Calculated properties

Within DFT (LDA), Al₂Co₃V (space group P4/mmm, no. 123) (remark: other calculations of this phase find no net moment) is found to have a total magnetic moment of 1.84 μB per formula unit.
Ga₂O₉Sc₄ (space group P2₁/c, no. 14) was studied in DFT-r2SCAN, where its total magnetic moment per formula unit equals 0.00 μB.
Within DFT-r2SCAN, FeGd₂N₃ (space group Immm, no. 71) is found to have a total magnetic moment of 0.00 μB/formula unit.
Al₂H₄O₉Si₂ (space group P1, no. 1) was studied in r2SCAN+D4, where its net magnetic moment equals 0.00 μB per formula unit.
Within DFT-r2SCAN, LiO₄Rb₄Tl (space group I222, no. 23) is found to have a magnetic moment per formula unit of 0.00 μB.
Within DFT-r2SCAN, CoCsF₆Pt (space group Imma, no. 74) (remark: another spin order may be lower) is found to have a total spin moment of 2.75 μB per formula unit.
Within DFT-PBE, Br₂K₃Te (space group P6̄2m, no. 189) is found to have a total magnetic moment of 0.00 μB per formula unit.
Within DFT-r2SCAN, Sr2Co2O5 (space group Ima2) (remark: the magnetic order is undecided) is found to have a total spin moment per formula unit of 0.89 μB.
B₂O₆TiZn (space group R3̄, no. 148) was studied in DFT-r2SCAN, where its magnetic moment per formula unit equals 0.00 μB.
Within DFT-r2SCAN, AlIrTh (space group P6̄2m, no. 189) is found to have a magnetic moment per formula unit of 0.00 μB.
EuNb₂O₆Sr (space group Imm2, no. 44) was studied in DFT-r2SCAN, where its net magnetisation per formula unit equals 6.91 μB.
AsRh (space group Pnma, no. 62) was studied in DFT-r2SCAN, where its net moment per formula unit equals 0.00 μB.
Cr₃F₁₀HLi₁₃Mn₂Si₁₀ (space group P4/mmm, no. 123) was studied in DFT-r2SCAN, where its magnetic moment equals 0.00 μB/formula unit.
AlHfNa₄O₁₂PSi₂ (space group Cc, no. 9) was studied in PBE0, where its magnetic moment per formula unit equals 0.00 μB.
AsGdZn (space group P2₁/m, no. 11) was studied in PBE+U, where its total spin moment equals 0.00 μB per formula unit.
Ge₂SSe (space group P2₁/m, no. 11) was studied in DFT-r2SCAN, where its magnetic moment equals 0.00 μB per formula unit.
Within r2SCAN+rVV10, MgGa2SnAs4 (space group I-42m) is found to have a net magnetic moment of 0.00 μB/formula unit.
Co3Ni2 (space group P4/mmm) was studied in r2SCAN+rVV10, where its net magnetic moment equals 7.01 μB/formula unit.
NaPd4P2 (space group R-3m) was studied in r2SCAN+rVV10, where its magnetic moment per formula unit equals 0.00 μB.
Be₃LiNaO₄ (space group I4/m, no. 87) was studied in DFT-r2SCAN, where its total spin moment equals 0.00 μB per formula unit.
AsTeY₂ (space group R3̄m, no. 166) was studied in DFT-r2SCAN, where its total magnetic moment equals 0.00 μB per formula unit.
Bi₆O₁₂Sb (space group R3̄, no. 148) was studied in DFT-r2SCAN, where its total magnetic moment per formula unit equals 0.00 μB.
Within DFT (LDA), AlFe₉Ga₂ (space group P3̄m1, no. 164) (remark: another spin order may be lower) is found to have a total magnetic moment of 20.12 μB/formula unit.
RuTeZr (space group F4̄3m, no. 216) was studied in DFT-r2SCAN, where its magnetic moment equals 0.00 μB per formula unit.